Simulation summary

BaCu5P3 (Cmcm, orthorhombic) was studied in r2SCAN, where its mean Bader effective charge Q_B of Ba equals 1.30 e, its mean Bader effective charge Q_B of Cu equals 0.25 e and its mean Bader effective charge Q_B of P equals -0.84 e.
Ti2Ta3Al3 (Pmmm, orthorhombic) was studied in r2SCAN, where its Drude plasma energy ħΩ_p equals 3.44 eV, its root-mean-square Fermi velocity equals 3.22 ×10⁵ m/s, its product of resistivity and mean free path equals 14.8 ×10⁻¹⁶ Ω m², its plasma frequency along the direction where it is lowest equals 3.30 eV, its largest principal plasma frequency equals 3.52 eV and its product of resistivity and electron mean free path along the most favourable axis equals 13.8 ×10⁻¹⁶ Ω m².
magnesium cyanamide (R-3m, rhombohedral) was studied in r2SCAN, where its arithmetic mean of the Voigt and Reuss shear moduli equals 27.92 GPa, its Hill Young's modulus E_H equals 77.12 GPa, its c11 equals 158.5 GPa, its c12 equals 46.40 GPa and its c13 equals 60.49 GPa.
Li2Ca2US6 (C2/m) was studied in r2SCAN, where its n-type DOS effective mass equals 29 m_0, its N_c at room temperature equals 3.9e+21 per cm³, its energy separation between the two lowest conduction bands equals 0.32 eV, its m_h equals 2.1 m_0, its m_dh* equals 2.8 m_0 and its VB effective density of states at room temperature equals 1.2e+20 per cm³.
Within r2SCAN with HSE06's shift, amorphous In93W7 oxide (remark: a learned potential made the glass) is found to have a calculated Tauc band gap of 2.504 eV and a real part of the refractive index at 633 nm of 2.136.
Ba3Bi2Se6 (C2/m, monoclinic) was studied in r2SCAN+rVV10, where its formation energy from the elements equals -1.5 eV atom⁻¹.
Within r2SCAN+rVV10 shifted to the HSE06 gap, CdIn2F4 (I4/mmm) is found to have a RI at 589 nm (polarization ⊥ c) of 3.57 and an index of refraction along c at a wavelength of 589 nm of 3.14.
Within HSE06, electrons in Cs2NaSmCl6 (Fm-3m) is found to have a Seebeck coefficient α for a doping density of 1e+18/cm³ at 900 K of -790 μV/K, a Seebeck coefficient α for a doping density of 1e+19/cm³ at 900 K of -592 μV/K, a Seebeck coefficient α for a doping density of 1e+20/cm³ at 900 K of -394 μV/K and a Seebeck coefficient α for a doping density of 1e+21/cm³ at 900 K of -200 μV/K.
Within r2SCAN+U, NiTaO4 (P2/c, monoclinic) is found to have a Pugh ratio (K/G) of 2.31, a longitudinal sound velocity v_L of 6.05 km s⁻¹, a sound velocity v_T (shear mode) of 3.17 km s⁻¹, an average sound speed v_avg of 3.55 km s⁻¹, a T_D of 484 K and a κ_L,min of 1.5 W/(m K).
Within HSE06, CdHg3S4 (R3m, rhombohedral) is found to have a calculated energy gap of 0.7 eV.
Within rSCAN, RhCo3Al4 (P4/mmm, tetragonal) is found to have a density of states within about 0.2 eV of the Fermi energy of 0.439 states/eV per atom.
Within r2SCAN, Eu3Pt7B2 (R-3m, rhombohedral) is found to have a mean Bader effective charge Q_B of Eu of 1.37 e, a mean Bader effective charge Q_B of Pt of -0.68 e and a mean Bader effective charge Q_B of B of 0.32 e.